## a-Sn$_{14.4}$Hf$_{7.8}$In$_{7.4}$Mg$_{7.4}$O$_{63}$
r²SCAN results
remark: a learned potential made the glass
low-frequency dielectric constant: 15.850

## cubic TlPd$_{3}$O$_{4}$ (#225)
DD-r2SCANH with spin-orbit coupling results
energy by which the lowest direct gap exceeds the band gap with the DD-r2SCANH functional: 0.00 eV

## monoclinic Ca$_{2}$CrSbO$_{6}$ (#11)
r2SCAN+U results
E_above_hull: 29 meV per atom
density: 5.05 g cm⁻³
formation energy with SOC: -2.606 eV atom⁻¹

## rhombohedral YCo (#166)
r2SCAN+rVV10 results
net spin moment: 0.0 Bohr magnetons per atom
observed: YCo (amorphous): saturation moment per atom = 0.3 μB (film, 4.2 K)

## CsNbB2O6 (Pmn21)
r²SCAN results
cohesive energy: 6.37 eV atom⁻¹

## cubic ZnSc$_{2}$S$_{4}$ (#227), S interstitial
r2SCAN with HSE06 band edges results
zero-phonon line (ZPL) for electron capture at q = +1: 1.13 eV
reorganization energy for electron capture by the q = +1 defect: 0.45 eV
mean phonon energy ħω for electron capture at q = +1: 34 meV
lower bound on the Huang–Rhys factor S for electron capture in charge state +1: 13.0
classical nonradiative multiphonon (NMP) barrier for electron capture in charge state +1: 0.26 eV
E$_{em}$ (radiative e⁻ capture, initial charge +1): 0.69 eV

## thallium(0001)/ML gallium telluride junction
r2SCAN+rVV10 results
unrelaxed work of separation W$_{sep}$: 0.387 J/m²
interfacial separation d$_{int}$: 3.30 Å
WF of the contact: 3.57 eV

## orthorhombic KVO(AsO$_{4}$) (#33)
r2SCAN+U results
E_above_hull: 0.0 meV per atom
density: 3.56 g cm⁻³

## cubic AuBiSb (#198)
r2SCAN+rVV10 results
bulk modulus B$_{0}$: 81 GPa

## orthorhombic V$_{3}$CrFe$_{2}$ (#65)
r²SCAN results
Cr magnetic moment: 1.82 μ_B

## triclinic SrV$_{13}$O$_{18}$ (#1)
r2SCAN+U shifted to the HSE06 gap results
calculated absorption onset energy minus bandgap: 0.15 eV
direct absorption onset at α = 10 μm⁻¹: 1.81 eV
direct contribution to the absorption coefficient at 589 nm: 44 per μm
limiting efficiency of a 0.5-micrometre-thick solar cell based on the direct absorption spectrum: 26.7 %

## hexagonal ordered W$_{0.75}$Mo$_{0.25}$N (#187)
PET-OMAD-S (machine-learned potential) results
bulk modulus B$_{0}$: 354 GPa

## monoclinic arsenic tritelluride, -1.6% (100) biaxial strain
rev-vdW-DF2 results
strain energy per atom: 3.837 meV per atom
direction-averaged in-plane stress σ$_{ip}$ (positive for tension): -1.347 GPa

## Ni4Zn (I4/m)
r²SCAN results
logarithmic derivative of the magnetic moment with respect to volume: 1.39
K: 195 GPa

## hexagonal V$_{2}$Au$_{3}$P$_{3}$ (#187)
r2SCAN+rVV10 results
E$_{form}$: -0.4 eV atom⁻¹

## YCoSn (C2/m), 119Sn Mössbauer spectrum
r²SCAN results
Sn Mössbauer isomer shift with respect to CaSnO$_{3}$ or SnO$_{2}$: 1.71 mm/s
quadrupolar splitting for Sn: 1.55 mm/s
main component V$_{zz}$ of the EFG tensor at Sn: 16.3 ×10²¹ V/m²
tin electric field gradient (EFG) asymmetry parameter: 0.99

## monoclinic ordered Sr$_{2}$Mg$_{0.5}$Zn$_{0.5}$Sb$_{2}$ (#8)
MACE-MPA-0+D3(BJ) (machine-learned potential) results
remark: doubtful: it relaxed to a cell whose proportions differ from the given one's by over 8%
E$_{form}$: -0.9 eV atom⁻¹

## orthorhombic Sr$_{2}$Cd$_{3}$O$_{5}$ (#65)
GGA-PBEsol results
E$_{form}$: -1.6 eV atom⁻¹

## Mg3WRh4 (I4/mmm)
r²SCAN results
main component V$_{zz}$ of the EFG tensor at W: -1.11 ×10²¹ V/m²
tungsten electric field gradient (EFG) asymmetry parameter: 0.00
main component V$_{zz}$ of the EFG tensor at Rh: 3.87 ×10²¹ V/m²
rhodium electric field gradient (EFG) asymmetry parameter: 0.22

## orthorhombic CuInHfSe$_{2}$S (#63)
HSE results
calculated lowest direct bandgap: 1.16 eV
calculated energy gap including spin-orbit interaction: 1.15 eV
calculated min. direct gap (incl. SOC): 1.15 eV

## tetragonal CaHN (#107)
r²SCAN results
direction-averaged optical dielectric constant: 4.185
static refractive index n(0) averaged over directions: 2.046
birefringence (n$_{e}$ − n$_{o}$): -0.036

## Sc7GaS5 (Cmcm)
r²SCAN results
3d-projected local density of states at the Fermi level per eV per scandium atom: 0.94
4s-projected local density of states at the Fermi level per eV per gallium atom: 0.015
4p-projected local density of states at the Fermi level per eV per gallium atom: 0.20
3p-projected local density of states at the Fermi level per eV per sulfur atom: 0.057

## tetragonal Mg$_{4}$AgIn$_{3}$ (#123)
r²SCAN results
density: 5.28 g cm⁻³

## Sr2La3Ti2V2N10 (I4/mmm)
r²SCAN results
E$_{form}$: -1.6 eV atom⁻¹